Calculated properties

According to r²SCAN+D4, H3IO2 (P1) has a cell volume (18 atoms) of 257.2 Å³.
According to PET-OMat-S (machine-learned potential), Mn5AlSi4 (P4/mmm) (remark: doubtful: it relaxed to a cell whose proportions differ from the given one's by over 8%) has a conventional cell volume (Z = 1) of 114.5 Å³.
According to r²SCAN, monoclinic ScYC (P2/m) has a unit-cell volume (6 atoms) of 122.8 Å³.
At the GGA-PBE level, Eu3BiN (Pm-3m) shows a cell volume V (Z = 1) of 129.6 Å³.
At the PET-OMat-S (machine-learned potential) level, orthorhombic LaGaAsBi (C222₁) shows a cell volume V (16 atoms) of 433.3 Å³.
According to r²SCAN, rhombohedral AlGa₂Y₂N₅ (R3m) has a unit cell volume (hexagonal axes, Z = 3) of 413.7 Å³.
At the r²SCAN level, HoNbC2 (Fd-3m) shows a volume of the unit cell (Z = 16) of 837.1 Å³.
According to r²SCAN+rVV10, orthorhombic Au₂O₅S (Cmme) has a unit cell volume (32 atoms) of 452.2 Å³.
At the PET-MAD-S 1.6+D3(BJ) (machine-learned potential) level, monoclinic TiHf₃Se₈ (C2/m) shows a cell volume V of 581.3 Å³ and a number of formula units Z of 2.
According to MACE-MPA-0 (machine-learned potential), monoclinic GaInAu₃Sb (P2₁/m) has a volume of the conventional unit cell of 256.1 Å³ and a number of atoms in the cell of 12.
According to HSE, Au5In (C2/m) has a cell volume of 217.6 Å³ and a number of atoms in the cell of 12.
At the rev-vdW-DF2 level, tetragonal OsSc₂In₃ (P4/mmm) shows a cell volume of 133.7 Å³ and a number of formula units Z of 1.
At the DFT-LDA level, rock-salt LaSb (Fm-3m) shows a volume of the conventional unit cell of 262.2 Å³ and a number of formula units Z of 4.
At the r²SCAN+rVV10 level, MgAuScSiS4 (P1) shows a conventional cell volume of 1451 Å³, a number of atoms in the cell of 72 and a volume per atom of 20.15 Å³.
According to r²SCAN+rVV10, tetragonal BiSr₄AsO (I4mm) has a volume of the unit cell of 413.0 Å³ and a number of atoms in the cell of 14.
According to r²SCAN+rVV10, monoclinic BiSr₂I (C2/c) has a unit cell volume of 1273 Å³ and a number of formula units Z of 8.